{"compound": "monoclinic strontium hafnium tin oxide (Sr2HfSnO6)", "space_group": "C2/m", "method": "PBEsol", "unit cell volume [Å³]": 270.0, "number of atoms in the cell": 20}
{"compound": "Mg2RuGe", "space_group": "Fm-3m", "method": "r2SCAN+rVV10", "volume of the unit cell [Å³]": 255.2, "number of atoms in the cell": 16}
{"compound": "cubic silver palladium sulfide (AgPd3S4)", "space_group": "Pm-3n", "method": "r²SCAN", "unit-cell volume (16 atoms) [Å³]": 287.5}
{"compound": "monoclinic titanium zirconium niobium silicide (Ti2ZrNbSi4)", "space_group": "Pm", "method": "PBE", "volume of the conventional unit cell (8 atoms) [Å³]": 125.9}
{"compound": "monoclinic indium aluminum selenide (InAlSe2)", "space_group": "Cm", "method": "MACE-MPA-0+D3(BJ) (machine-learned potential)", "remark": "doubtful: it relaxed to a cell whose proportions differ from the given one's by over 8%", "conventional cell volume [Å³]": 601.3, "number of formula units Z": 6}
{"compound": "SnPtS4", "space_group": "P2/m", "method": "PET-OMAD-S+D3(BJ) (machine-learned potential)", "unit cell volume [Å³]": 111.1, "number of atoms in the cell": 6}
{"compound": "orthorhombic Ba2Sr2MoRuO8", "space_group": "Amm2", "method": "MACE-MPA-0 (machine-learned potential)", "volume of the unit cell [Å³]": 428.0, "number of atoms in the cell": 28}
{"compound": "NaNdS2", "space_group": "R-3m", "method": "r2SCAN+rVV10", "unit cell volume (hexagonal axes, Z = 3) [Å³]": 288.7}
{"compound": "gamma''-NbNi3", "method": "SOGGA11", "unit cell volume [Å³]": 103.5, "number of atoms in the cell": 8}
{"compound": "pyrite-type SiAs2", "method": "r2SCAN+rVV10", "volume of the conventional unit cell (12 atoms) [Å³]": 220.0}
{"compound": "orthorhombic GeSe", "method": "HSE06+D3", "volume of the conventional unit cell (8 atoms) [Å³]": 185.9}
{"compound": "chalcopyrite AgGaSe2", "method": "MACE-MPA-0 (machine-learned potential)", "unit-cell volume [Å³]": 413.6, "number of atoms in the cell": 16}
{"compound": "ZnAl2O4 spinel", "method": "PBEsol", "volume of the unit cell [Å³]": 531.0, "number of atoms in the cell": 56, "volume per atom [Å³]": 9.481}
{"compound": "rhombohedral Mn3Se2S", "space_group": "R-3m", "method": "r2SCAN+rVV10", "conventional cell volume (hexagonal axes, 18 atoms) [Å³]": 334.6}
{"compound": "monoclinic Sr2HgO2Br2", "space_group": "C2/m", "method": "r2SCAN+D3(BJ)", "conventional cell volume (14 atoms) [Å³]": 324.1, "volume per atom [Å³]": 23.15}
{"compound": "orthorhombic lithium tantalum oxide (LiTaO3)", "space_group": "Pnma", "method": "PBEsol", "unit cell volume [Å³]": 203.2, "number of atoms in the cell": 20, "volume per atom [Å³]": 10.16}
{"compound": "monoclinic La-Pt-Cd compound La2Pt2Cd", "space_group": "C2/m", "method": "r²SCAN", "volume of the unit cell (Z = 2) [Å³]": 241.1, "volume per atom [Å³]": 24.11}
{"compound": "monoclinic AlGa3N3P", "space_group": "Pm", "method": "PBEsol", "unit cell volume [Å³]": 105.3, "number of formula units Z": 1}
{"compound": "L12 TiZn3", "method": "PBEsol", "cell volume [Å³]": 57.05, "number of formula units Z": 1, "volume per atom [Å³]": 14.26}
{"compound": "rhombohedral BaSrNF", "space_group": "R3m", "method": "PBEsol", "volume of the unit cell (hexagonal axes) [Å³]": 247.0, "number of formula units Z": 3}
{"compound": "rock-salt ScN", "space_group": "Fm-3m", "method": "PBEsol", "conventional cell volume [Å³]": 89.47, "number of atoms in the cell": 8}
{"compound": "tetragonal Mg-Zr-Cu compound Mg3ZrCu2", "space_group": "P4/nmm", "method": "r²SCAN", "cell volume (12 atoms) [Å³]": 216.7}
{"compound": "orthorhombic iron palladium lead antimonide (FePd3Pb2Sb2)", "space_group": "Cmc21", "method": "PBE", "unit cell volume [Å³]": 674.9, "number of atoms in the cell": 32}
{"compound": "L10 PdAu", "method": "PBE", "cell volume V (Z = 1) [Å³]": 33.43}
{"compound": "monoclinic hafnium niobium titanium oxide (HfNb2TiO8)", "space_group": "P2/m", "method": "PBEsol", "remark": "doubtful", "cell volume [Å³]": 138.8, "number of formula units Z": 1}
{"compound": "Pb2HfZrO6", "space_group": "I4mm", "method": "MACE-MPA-0 (machine-learned potential)", "volume of the conventional unit cell (20 atoms) [Å³]": 297.5, "volume per atom [Å³]": 14.88}
{"compound": "monoclinic Pd-Cu compound Pd2Cu3", "space_group": "C2/m", "method": "r²SCAN", "unit cell volume (Z = 2) [Å³]": 129.5, "volume per atom [Å³]": 12.95}
{"compound": "tetragonal HfSiC2", "space_group": "P-4m2", "method": "r²SCAN", "unit-cell volume (Z = 1) [Å³]": 52.19}
{"compound": "monoclinic Pb5SnS3Se3", "space_group": "Cm", "method": "LDA", "cell volume (Z = 2) [Å³]": 624.3, "volume per atom [Å³]": 26.01}
{"compound": "rhombohedral Al2PBi", "space_group": "R3m", "method": "PET-OMAD-S (machine-learned potential)", "volume of the unit cell (hexagonal axes, 12 atoms) [Å³]": 306.3}
{"compound": "cubic Ba-Pd-Sn compound BaPdSn", "space_group": "P213", "method": "r²SCAN", "unit-cell volume (Z = 4) [Å³]": 366.6}
{"compound": "tetragonal In2NAs", "space_group": "P-4m2", "method": "LDA", "conventional cell volume (Z = 2) [Å³]": 162.6, "volume per atom [Å³]": 20.33}